DFT results

BaFePuO₆ (P3̄1c) was studied in r2SCAN+U, where its energy above the convex hull equals 109 meV per atom and its crystallographic density D_x equals 6.16 g/cc.